[HSE06] PuZn3As3 (space group R-3): calculated smallest direct band-gap energy Eg,dir = 1.06 eV